Task: estimate the HSE06 hybrid DFT result for Cs₅Au₄I (P4/mmm, No. 123).
Answer: computed electronic band gap 1.55 eV

Task: estimate the r2SCAN meta-GGA result for HfSnMoO₆ (P4₂nm, No. 102).
Answer: computed electronic band gap 0.46 eV

Q: What does r2SCAN meta-GGA give for Au₂BiAs (R-3m, No. 166)?
A: The computed electronic band gap is 0.00 eV.

Q: What does HSEsol give for a (110)-oriented WFe₂Al surface (P4/mmm, No. 123) (8.1 Å slab)?
A: The computed electronic band gap is 0.00 eV.

Q: What does r2SCAN meta-GGA give for AgCuRuF6 (P42nm)?
A: The computed electronic band gap is 0.06 eV.

Task: estimate the HSE06 hybrid DFT result for SrVSe₃ (P2₁, No. 4).
Answer: computed electronic band gap 0.88 eV

Task: estimate the MN12-SX result for KSbSeTe (R3m, No. 160).
Answer: computed electronic band gap 1.44 eV

Q: What does DFT-LDA give for TiNiB (P-3m1, No. 164)?
A: The computed electronic band gap is 0.00 eV.